According to r²SCAN+rVV10, fcc Cu (100) deposited on monoclinic HfZrO4 (001) [ferroelectric hafnia (100)] has a shortest distance across of 2.03 Å and an interface dipole of 0.20 eV.
At the r²SCAN+U+rVV10 level, CoSiF6·6H2O (space group P-1) shows a shear modulus of 12.1 GPa, a Young's modulus of 29.7 GPa, a Poisson ratio of 0.23, a density of 2.28 g/cm³, a hydrostatic bulk modulus of 18.4 GPa and a universal anisotropy index of 1.2. Experimentally, CoSiF6(H2O)6 (phase not stated) has a density of 2.113 g/cm³ (292 K).
According to r²SCAN+rVV10, CoAl (110) on top of Ti-terminated Ti3SiC2 (0001) (312 MAX type) has a work of separation of 4.64 J/m², a work of adhesion (at most twice the metal's surface energy) of 4.64 J/m² and a spacing of 2.32 Å.
According to r2SCAN meta-GGA, Sr3Pd2Sn4 (space group C2/m) has a bulk modulus of 52 GPa.
According to DFT (PBEsol), V2NdBaO5 (space group P4/mmm) has a calculated band gap of 0.00 eV.
At the r²SCAN+rVV10 level, P4/nmm SrHCl(001) on Fd-3m ZnGa2O4(100) shows a shortest distance across of 2.37 Å and an interface dipole of -1.12 eV.
At the r2SCAN meta-GGA level, GaMgSc2 (space group Fm-3m) shows a wavelength (dip in reflectance) of 390 nm and a reflectance (dip in reflectance) of 46 %.
According to r²SCAN+rVV10, CuLa2NaS4 (space group Cmcm) has a mean Bader basin volume (Na) of 11.2 Å³, a mean Bader basin volume (La) of 20.6 Å³, a mean Bader basin volume (Cu) of 14.4 Å³ and a mean Bader basin volume (S) of 32.3 Å³.
At the HSE06 hybrid DFT level, Ti2CaSrO6 (space group P4/mmm) (periodic 2/2 multilayer) shows an onset of strong absorption (10 per μm) of 4.222 eV, a reflectance at 589 nm of 14.24 %, a refractive index at 589 nm of 2.212, an extinction coefficient at 589 nm of 0.000 and a refractive index at 193 nm of 2.254.
At the r2SCAN meta-GGA level, H2AsPZrO6 (space group P3) (remark: doubtful: it includes the strain energy of another functional's geometry) shows a formation energy of -1.95 eV/atom.
According to r2SCAN meta-GGA, GaPt2Ca2 (space group Immm) has a states at Fermi level with spin-orbit coupling of 0.37 per eV per atom.
According to r2SCAN meta-GGA, MoWC (space group P21/c) has an interband ε2 (0.5 eV) of 84, an interband ε2 (0.75 eV) of 65, an interband ε2 (1 eV) of 56, an interband ε2 (1.25 eV) of 41, an interband ε2 (1.5 eV) of 29 and an interband ε2 (2 eV) of 20.
At the r²SCAN+rVV10 level, SnSO4 (stannous sulfate) (space group P-1) shows a calculated band gap of 3.76 eV.
At the MACE-MPA-0+D3(BJ) (machine-learned potential) level, Zn3BeSeTe3 (space group Amm2) (remark: without LO-TO splitting) shows a highest zone-center phonon frequency of 495 cm-1.
At the r²SCAN+U level, Mn3Fe2O8 (space group C2/m) shows a net magnetic moment of 0.08 μB/atom.
According to r2SCAN meta-GGA, a gallium-for-niobium substitution (12-fold site) in Nb3B2 (space group P4/mbm) (site fraction 1/18) has a density of states within about 0.4 eV of the Fermi level of 0.320 states/eV per atom.